Simulation summary

AlB2-type HfB2 [P6/mmm] (-2.4% uniaxial strain along [0001], other dimensions held) was studied in PBE, where its density of states within about 0.2 eV of the Fermi energy equals 0.105 states/eV per atom, its strain energy equals 8.816 meV per atom and its longitudinal stress in uniaxial tension (+) or compression (−) equals -11.66 GPa.